Computed values

[DFT-r2SCAN] Hg2MnF4 [No. 55]: total spin moment = 0.00 μB/formula unit
[DFT-r2SCAN] Ho2CuAuPb2 [No. 156] (remark: 4f moments left out): net magnetic moment per f.u. = 0.00 μB
[r2SCAN+rVV10] NiBi2F8 [No. 12] (remark: not the ground state): total spin moment = 2.00 μB per formula unit
[r2SCAN+rVV10] Sn2TeSe [No. 160]: magnetic moment per formula unit = 0.00 μB
[r2SCAN+rVV10] InZrSbO6 [P-31c]: total magnetic moment = 0.00 μB per formula unit
[r2SCAN+rVV10] MgBeTe2 [No. 33]: net magnetic moment = 0.00 μB per formula unit
[DFT-PBE] InCrO3 [No. 161]: total spin moment = 3.0 μB per formula unit
[DFT-r2SCAN] Ni5Ge [No. 65]: magnetic moment = 1.94 μB per formula unit